Calculated properties

Crystal, Space group, Method, Result
Na2AgCuF6, "P2_1/c, monoclinic", DFT (r2SCAN), conventional cell volume 251.6 Å³; number of atoms in the cell 20
Sc3InGa2N6, "R3, rhombohedral", r2SCAN+D3(BJ), "volume of the conventional unit cell (hexagonal axes, Z = 3) 479.8 Å³; volume per atom 13.33 Å³"
Si2BAs, "I-42d, tetragonal", r2SCAN+rVV10, volume of the unit cell (Z = 4) 258.2 Å³; volume per atom 16.14 Å³
LiSiAsTe, "Pca2_1, orthorhombic", DFT (r2SCAN), unit-cell volume 402.7 Å³; number of atoms in the cell 16
LuTaO4, "I-4m2, tetragonal", DFT (PBE), unit cell volume (12 atoms) 172.6 Å³; volume per atom 14.39 Å³
NiFeVO4, Imma, DFT (r2SCAN), unit-cell volume (Z = 4) 285.9 Å³
orthorhombic I, -, PBE0, unit cell volume 391.9 Å³; number of atoms in the cell 8; volume per atom 48.99 Å³
Ca2ScMnBi4, "P-4m2, tetragonal", DFT (PBEsol), volume of the unit cell 220.9 Å³; number of formula units Z 1
La4IrGe3, Pmm2, DFT (r2SCAN), cell volume V (Z = 1) 210.6 Å³; volume per atom 26.32 Å³
K3ZnIn3Br8, R-3m, r2SCAN+rVV10, unit cell volume (hexagonal axes) 1624 Å³; number of atoms in the cell 45
PbRuO3, "Pm-3m, cubic", SevenNet-0 (machine-learned potential), unit cell volume (5 atoms) 64.08 Å³
Rb6Li2Ag4BiSb3, Cm, DFT (r2SCAN), cell volume (Z = 2) 1134 Å³